First-principles data

Q: What does r²SCAN with HSE06 band edges give for a H_i center in Cu3POSe3 (space group Cm, monoclinic) (in the growth that favours it most)?
A: The formation energy E_f of the defect with charge +1 for a Fermi level at the top of the valence band is 1.02 eV and the formation energy E_f of the defect with charge -1 for a Fermi level at the top of the valence band is 2.20 eV.

Q: What does r²SCAN with HSE06 band edges give for a N_i center in InAl3N4 (space group Cm, monoclinic) (in equilibrium with the phases into which the crystal would decompose)?
A: The formation energy E_f of the defect with charge +3 for a Fermi level at the top of the valence band is 1.73 eV, the formation energy E_f of the defect with charge +2 for a Fermi level at the top of the valence band is 1.46 eV, the formation energy E_f of the defect with charge +1 for a Fermi level at the top of the valence band is 1.78 eV, the formation energy E_f of the defect with charge 0 for a Fermi level at the top of the valence band is 3.50 eV and the formation energy E_f of the defect with charge -1 for a Fermi level at the top of the valence band is 5.92 eV.

Q: What does r²SCAN with HSE06 band edges give for a H_i center in CdZn4S5 (space group P3m1, trigonal) (in the growth that favours it most)?
A: The formation energy E_f of the defect with charge +1 for a Fermi level at the top of the valence band is 0.62 eV and the formation energy E_f of the defect with charge -1 for a Fermi level at the top of the valence band is 3.77 eV.

Q: What does r²SCAN with HSE06 band edges give for Cl on O's site in Ag2BiO3 (space group Pnn2) (site 4c at 0.11 0.71 0.51, in equilibrium with the phases into which the crystal would decompose) (remark: further charges may be stable)?
A: The formation energy E_f of the defect with charge -1 for a Fermi level at the top of the valence band is 2.30 eV.

Task: estimate the r²SCAN+rVV10 with HSE06 band edges result for a N_S center in zinc phosphorus trisulfide (space group C2/m, monoclinic) (site 8j at 0.25 0.33 0.25, in the growth that favours it most) (remark: further charges may be stable).
Answer: formation energy E_f of the defect with charge +1 for a Fermi level at the top of the valence band 2.29 eV and formation energy E_f of the defect with charge -1 for a Fermi level at the top of the valence band 3.33 eV

Task: estimate the r²SCAN with HSE06 band edges result for a Tb_Ga center in Ga8SbAs7 (space group F-43m, cubic) (site 16e at 0.62 0.62 0.62, in the growth that favours it most).
Answer: formation energy E_f of the defect with charge 0 for a Fermi level at the top of the valence band 2.07 eV

Q: What does r²SCAN with HSE06 band edges give for a V_Si center in Ag4CdSi2S7 (space group Cc, monoclinic) (site 4a at 0.14 0.19 0.72, in the growth that favours it most)?
A: The formation energy E_f of the defect with charge 0 for a Fermi level at the top of the valence band is 1.32 eV, the formation energy E_f of the defect with charge -2 for a Fermi level at the top of the valence band is 3.69 eV and the formation energy E_f of the defect with charge -4 for a Fermi level at the top of the valence band is 8.28 eV.

Task: estimate the r²SCAN with HSE06 band edges result for a H_i center in hafnium oxysulfide (space group P2_13, cubic) (in the growth that favours it most).
Answer: formation energy E_f of the defect with charge +1 for a Fermi level at the top of the valence band -0.27 eV, formation energy E_f of the defect with charge 0 for a Fermi level at the top of the valence band 3.20 eV and formation energy E_f of the defect with charge -1 for a Fermi level at the top of the valence band 5.41 eV

Q: What does r²SCAN with HSE06 band edges give for an In_i center in In2MoO6 (space group P4_2/mnm, tetragonal) (in the growth that favours it most) (remark: further charges may be stable)?
A: The formation energy E_f of the defect with charge +3 for a Fermi level at the top of the valence band is -5.04 eV and the formation energy E_f of the defect with charge +2 for a Fermi level at the top of the valence band is -3.04 eV.

Q: What does r²SCAN+rVV10 with HSE06 band edges give for a Cd_B center in hexagonal boron nitride (in the growth that favours it most) (remark: further charges may be stable)?
A: The formation energy E_f of the defect with charge 0 for a Fermi level at the top of the valence band is 6.59 eV and the formation energy E_f of the defect with charge -1 for a Fermi level at the top of the valence band is 9.62 eV.

Q: What does r²SCAN with HSE06 band edges give for interstitial Mg in K2MgH4 (space group I4/mmm) (in equilibrium with the phases into which the crystal would decompose) (remark: further charges may be stable)?
A: The formation energy E_f of the defect with charge +2 for a Fermi level at the top of the valence band is -2.42 eV, the formation energy E_f of the defect with charge +1 for a Fermi level at the top of the valence band is 0.44 eV and the formation energy E_f of the defect with charge 0 for a Fermi level at the top of the valence band is 3.68 eV.

Q: What does r²SCAN with HSE06 band edges give for a Si_Ga center in AgMg2GaS4 (space group I-42m, tetragonal) (in the growth that favours it most)?
A: The formation energy E_f of the defect with charge +1 for a Fermi level at the top of the valence band is -0.98 eV and the formation energy E_f of the defect with charge -1 for a Fermi level at the top of the valence band is 5.17 eV.